Calculated properties

## Al3BN4 [Pm, No. 6]
DFT (r2SCAN) results
volume of the unit cell (8 atoms): 74.08 Å³